Calculated properties

Task: estimate the LDA result for Al4Ni [#87] ((001) biaxial strain, ε = -1.2%).
Answer: electronic density of states near the Fermi level (within about 0.2 eV) 0.403 states/eV per atom

Task: estimate the r2SCAN result for Cd7Sc [#63].
Answer: Sc 3d electron count per atom (filled states) 2.4, centroid of the occupied Sc 3d PDOS (E_F = 0) -1.27 eV, Cd 4d electron count per atom (filled states) 10 and centroid of the occupied Cd 4d PDOS (E_F = 0) -9.27 eV